Calculated properties

With DFT (r2SCAN), we obtain for trigonal Ti4Mo2Tc3 in P-3m1 a theoretical density of 8.28 g/cm³, a formation energy ΔE_cp relative to the most competing phases of -17 meV per atom, a cohesive energy (E_coh) of 5.86 eV per atom and a N(E_F) of 0.70 per eV per atom.